Calculated properties

Compound; Symmetry; Method; Remark; Result
La2ReO5; I4/m; DFT-HSE06; -; "cell volume 478.7 Å³; number of formula units Z 4; volume per atom 14.96 Å³"
Sr3Al3SiGeNbO14; P3; MS-B86bl; doubtful: the cell isn't fully relaxed; "cell volume 308.3 Å³; number of formula units Z 1; volume per atom 13.41 Å³"
KMnPaSe4; P21/m; r2SCAN+rVV10; -; "cell volume 385.8 Å³; number of atoms in the cell 14"
MgAu2F8; I422; DFT-r2SCAN; -; "cell volume 291.5 Å³; number of atoms in the cell 22"
Rb2NaInBr4; P2/m; DFT-PBEsol; -; "cell volume 281.3 Å³; number of formula units Z 1; volume per atom 35.16 Å³"
δ-WN; P-6m2; SOGGA; -; cell volume (2 atoms) 20.05 Å³
Mg2NiO3; P-3m1; r2SCAN+U; -; "cell volume 55.44 Å³; number of atoms in the cell 6"
Ta2Al3C4; P63/mmc; DFT-PBEsol; -; "cell volume 199.0 Å³; number of atoms in the cell 18; volume per atom 11.05 Å³"
Ta3Os3BeSi2; P-62m; DFT-r2SCAN; -; "cell volume 127.8 Å³; number of atoms in the cell 9"
KCu3S3; Fmmm; r2SCAN+rVV10; -; "cell volume 1114 Å³; number of formula units Z 8"
HfTi2Ga3; P-3m1; DFT-r2SCAN; -; "cell volume 99.99 Å³; number of atoms in the cell 6"
CrPd5Cu2; I4/mmm; MACE-MPA-0 (machine-learned potential); not the ground state; "cell volume 231.2 Å³; number of atoms in the cell 16"
Ta2WMoSi8; Cmm2; DFT-PBEsol; -; "cell volume 332.9 Å³; number of formula units Z 2; volume per atom 13.87 Å³"
SrMgSnSe4; Fdd2; DFT-HSE06; -; cell volume (224 atoms) 6550 Å³
Ca3Ga3TaSi2O14; P321; DFT-PBEsol; -; "cell volume 281.5 Å³; number of formula units Z 1; volume per atom 12.24 Å³"
Au2V2O7; C2/c; r2SCAN+U; -; "cell volume 711.0 Å³; number of atoms in the cell 44"
ThZn4C4; I4/m; DFT-PBEsol; -; "cell volume (18 atoms) 227.0 Å³; volume per atom 12.61 Å³"
Mn3GeC; Pm-3m; MACE-MPA-0 (machine-learned potential); -; cell volume (Z = 1) 57.64 Å³
Ag3NSeO3; R3c; DFT-r2SCAN; -; cell volume (hexagonal axes, 48 atoms) 716.6 Å³
ordered SnSe0.5Te0.5; Pmm2; SCAN; -; "cell volume (4 atoms) 120.9 Å³; volume per atom 30.23 Å³"
Hg2TcBr8; C2/m; r2SCAN+rVV10; -; "cell volume 667.3 Å³; number of formula units Z 2; volume per atom 30.33 Å³"
SbB3O6; C2; DFT-PBE; -; "cell volume 1647 Å³; number of atoms in the cell 40"
CaYCuS3; P21/m; DFT-r2SCAN; -; "cell volume (Z = 2) 255.6 Å³; volume per atom 21.30 Å³"
Y2LuScO6; P3m1; DFT-PBE; -; cell volume (Z = 1) 128.8 Å³
CoAgAl; I4mm; rev-vdW-DF2; -; "cell volume 83.34 Å³; number of formula units Z 2; volume per atom 13.89 Å³"
AgPaS3; Pmc21; DFT-r2SCAN; -; cell volume (10 atoms) 219.4 Å³
LaCu2In; Fm-3m; DFT (LDA); -; cell volume (Z = 4) 301.4 Å³
BiGaHf2Ti4O16; P2; r2SCAN+rVV10; -; "cell volume (24 atoms) 260.9 Å³; volume per atom 10.87 Å³"
Hf2SSe3; P3m1; DFT (LDA); -; "cell volume 137.1 Å³; number of formula units Z 1"
Cu11Al; P-62m; EAM (force field); -; "cell volume 141.0 Å³; number of formula units Z 1"
Sr6Ge; Pm; DFT-r2SCAN; -; cell volume (Z = 10) 3284 Å³
YAlTe3; Pnma; DFT-r2SCAN; -; cell volume (20 atoms) 672.4 Å³